Crystal  Symmetry  Method  Result
hexagonal intermetallic Mg₃Ru₂ZnSn₃  P6̄2m  r2SCAN  energy above hull 127 meV/atom; cohesive energy 3.31 eV/atom; states at Fermi level 0.29 per eV per atom; unenhanced Sommerfeld coefficient 6.12 mJ/(mol K²); density 7.21 g/cm³; formation energy with spin-orbit coupling -0.091 eV/atom
tetragonal intermetallic Ti₂CoPt₉  P4/mmm  r2SCAN  energy above hull 0.0 meV/atom; cohesive energy 6.12 eV/atom; states at Fermi level 0.57 per eV per atom; unenhanced Sommerfeld coefficient 16.1 mJ/(mol K²); density 17.77 g/cm³; formation energy with spin-orbit coupling -0.660 eV/atom
hexagonal TiPH  P6̄m2  r2SCAN  energy above hull 0.0 meV/atom; cohesive energy 4.36 eV/atom; states at Fermi level 0.04 per eV per atom; unenhanced Sommerfeld coefficient 0.30 mJ/(mol K²); density 4.15 g/cm³
tetragonal intermetallic Y₂ScAg₂  P4/mbm  r2SCAN  energy above hull 62 meV/atom; cohesive energy 3.80 eV/atom; states at Fermi level 0.97 per eV per atom; unenhanced Sommerfeld coefficient 11.40 mJ/(mol K²); density 5.85 g/cm³
monoclinic intermetallic Mo₂Rh₄Pt₃  C2/m  r2SCAN  energy above hull 63 meV/atom; cohesive energy 5.78 eV/atom; states at Fermi level 1.01 per eV per atom; unenhanced Sommerfeld coefficient 21.42 mJ/(mol K²); density 15.04 g/cm³; formation energy with spin-orbit coupling -0.217 eV/atom
orthorhombic intermetallic MnRh₄Ga₃  Pmmm  r2SCAN  energy above hull 21 meV/atom; cohesive energy 4.91 eV/atom; states at Fermi level 0.19 per eV per atom; unenhanced Sommerfeld coefficient 3.68 mJ/(mol K²); density 10.29 g/cm³
AuSnBi2  P4/nmm  r2SCAN+rVV10  energy above hull 104 meV/atom; cohesive energy 3.06 eV/atom; states at Fermi level 0.45 per eV per atom; unenhanced Sommerfeld coefficient 4.24 mJ/(mol K²); density 10.67 g/cm³; formation energy with spin-orbit coupling 0.037 eV/atom
tetragonal intermetallic Mg₂ZrZn₃  P4/mmm  r2SCAN  energy above hull 60 meV/atom; cohesive energy 2.44 eV/atom; states at Fermi level 0.35 per eV per atom; unenhanced Sommerfeld coefficient 4.98 mJ/(mol K²); density 5.31 g/cm³
monoclinic lanthanum yttrium arsenide (LaY₅As₆)  C2/m  r2SCAN+rVV10  energy above hull 13 meV/atom; cohesive energy 5.51 eV/atom; states at Fermi level 0.08 per eV per atom; unenhanced Sommerfeld coefficient 2.2 mJ/(mol K²); density 5.65 g/cm³
cubic intermetallic Ba₂PtAuZn₆  Fm3̄m  r2SCAN  energy above hull 94 meV/atom; cohesive energy 2.58 eV/atom; states at Fermi level 0.54 per eV per atom; unenhanced Sommerfeld coefficient 12.7 mJ/(mol K²); density 7.39 g/cm³; formation energy with spin-orbit coupling -0.386 eV/atom
tetragonal intermetallic La₂IrPd₃Sn₄  P4̄m2  r2SCAN  energy above hull 29 meV/atom; cohesive energy 4.83 eV/atom; states at Fermi level 0.54 per eV per atom; unenhanced Sommerfeld coefficient 12.6 mJ/(mol K²); density 9.32 g/cm³; formation energy with spin-orbit coupling -0.794 eV/atom
cubic intermetallic YbNiCu₄  F4̄3m  r2SCAN  energy above hull 108 meV/atom; cohesive energy 3.78 eV/atom; states at Fermi level 0.58 per eV per atom; unenhanced Sommerfeld coefficient 8.22 mJ/(mol K²); density 9.82 g/cm³; formation energy with spin-orbit coupling -0.092 eV/atom